Computed values

Q: What does PET-OMat-S (machine-learned potential) give for ordered In$_{0.25}$Al$_{0.75}$As$_{0.25}$Sb$_{0.75}$ (space group P3m1) (remark: without LO-TO splitting)?
A: The highest Γ-point phonon frequency is 337 cm⁻¹.